First-principles data

## NbW7 in P4/mmm, (112) surface
r²SCAN results
electron work function: 4.8 eV

## Y6RuRh5(021) in Cmmm, no. 65, terminated by half a plane of Rh over Y, Rh, Y and Ru
r²SCAN results
electron work function: 3.2 eV

## LiVTe2(110) in C2/m, no. 12
r²SCAN results
electron work function: 5.1 eV

## Sc4SiTe3(100) in P2/c, no. 13, terminated by half a plane of Te over 2 Sc
r²SCAN results
electron work function: 4.5 eV

## C15 TmAl2(100), terminated by 2 Al over Tm
r²SCAN results
electron work function: 4.2 eV

## C15 HfCo2(111) in Fd-3m, no. 227, terminated by half a plane of Hf over 3 Co
r²SCAN results
electron work function: 3.4 eV

## B2 GdAl(211)
r²SCAN results
electron work function: 3.1 eV

## Gd2CuO4(100) in I4/mmm, no. 139, 7.7 Å thin film
PBEsol results
electron work function: 4.7 eV

## Ni5Al in P-62m, (10-10) surface, 11.2 Å film
HSE06 results
remark: doubtful
electron work function: 4.1 eV

## FeGaAl(011) in Pmmm, no. 47, terminated by half a plane of Fe over GaAl
r²SCAN results
electron work function: 3.9 eV

## Ta2PtS6(40-1) in C2/m, no. 12, terminated by S over S, Ta, S and Pt
r2SCAN+rVV10 results
electron work function: 5.8 eV

## Rh3Co4(11-20) in R-3m, no. 166, 6.5 Å thin film
r²SCAN results
electron work function: 4.4 eV

## WMoB(101) in Fmmm, no. 69
r²SCAN results
electron work function: 4.0 eV

## Ca3Zn2Al4(20-1) in C2/m, no. 12, terminated by Ca over Zn
r²SCAN results
electron work function: 2.4 eV

## HoTi2Ga4(110) in I4/mmm, no. 139, terminated by Ga over 2 Ti
r²SCAN results
electron work function: 4.5 eV

## Ta5Mo4(100) in I4/mmm, no. 139, 9.6 Å thin film
r2SCAN+SOC results
electron work function: 4.0 eV